BaBi2O6 (P-31m, trigonal), temperature: 300 | HSE06 | HSE06 κ_ph(300 K) along the crystallographic c axis from the Peierls–Boltzmann equation 2.61 W/(m K)
TiGeO4 (Cmmm), temperature: 300 | HSE06 | HSE06 κ_ph(300 K) along the crystallographic c axis from the Peierls–Boltzmann equation 26.87 W/(m K)